DFT results

According to a photodiode's simulation (drift-diffusion, with HSE06's gap and AMSET on r2SCAN's bands), ZnNa2Si2O6 [Fdd2, no. 43] has a photodiode f_3dB of 2.65 GHz, a bandwidth-efficiency product (BEP) of 2.65 GHz, a photodiode saturation current density of 96.5 A/cm² and a quantum efficiency at a wavelength of 193 nm of 100 %.
At the a photodiode's simulation (drift-diffusion, with HSE06's gap and AMSET on r2SCAN's bands) level, GeS2 (germanium disulfide) [R-3m, no. 166] shows a photodiode f_3dB of 4.13 GHz, a bandwidth-efficiency product (BEP) of 4.13 GHz, a photodiode saturation current density of 321.1 A/cm² and a quantum efficiency at a wavelength of 355 nm of 100 %.